Nb4VNi4P4 [I4/m, #87] by r2SCAN -> unit-cell volume 337.0 Å³, number of atoms in the cell 26, volume per atom 12.96 Å³
ScZr2 [I4/mmm, #139] by MACE-MPA-0 (machine-learned potential) -> unit-cell volume 140.3 Å³, number of atoms in the cell 6, volume per atom 23.39 Å³
In3AlP3Sb [Amm2, #38] by PET-MAD-S 1.6 (machine-learned potential) -> unit-cell volume 423.9 Å³, number of atoms in the cell 16
BaNb2O6 [Pbcn, #60] by r²SCAN+rVV10 -> unit-cell volume 519.8 Å³, number of formula units Z 4, volume per atom 14.44 Å³
In4AlPSb4 [I-4m2, #119] by HSE06 -> unit-cell volume 636.5 Å³, number of atoms in the cell 20, volume per atom 31.82 Å³
Cs2TiP2 [Ibam, #72] by r2SCAN -> unit-cell volume 708.2 Å³, number of formula units Z 4
ErTiSi [P4/nmm, #129] by r2SCAN (remark: doubtful: the run may have ended in a false, metastable or unconverged electronic or spin state) -> unit-cell volume (Z = 2) 123.8 Å³
SrBe(PO4)F [P2_1/c, #14] by r²SCAN+rVV10 -> unit-cell volume (32 atoms) 381.8 Å³, volume per atom 11.93 Å³
AgAlP2Se6 [P-31c, #163] by HSE06 -> unit-cell volume 529.2 Å³, number of formula units Z 2
NbVB2C [R3m, #160] by r2SCAN -> unit-cell volume (hexagonal axes) 138.3 Å³, number of atoms in the cell 15
YCuPb [P6_3/mmc, #194] by r²SCAN+rVV10 -> unit-cell volume 133.6 Å³, number of atoms in the cell 6
MgSc2Hf [Cmmm, #65] by PBEsol (remark: doubtful: it relaxed to a cell whose proportions differ from the given one's by over 8%) -> unit-cell volume 180.8 Å³, number of formula units Z 2
Hg2PbP2 [P-4m2, #115] by vdW-DF-cx -> unit-cell volume (5 atoms) 115.5 Å³
CoF2 [P-31m] by HSE06 -> unit-cell volume 104.1 Å³, number of formula units Z 3
HfTaSi2C4 [P3m1, #156] by PBEsol -> unit-cell volume (Z = 1) 100.2 Å³
Sr2SnS3F2 [Pnma, #62] by revPBE -> unit-cell volume (32 atoms) 722.2 Å³